| Formula | Symmetry | Theory | Result |
|---|---|---|---|
| Ag2CuSn | Pmm2 | GGA-PBEsol | volume of the conventional unit cell 134.5 Å³; number of atoms in the cell 8 |
| hexagonal NbSiC2 | P6_3mc | AM05 | volume of the conventional unit cell 97.07 Å³; number of formula units Z 2 |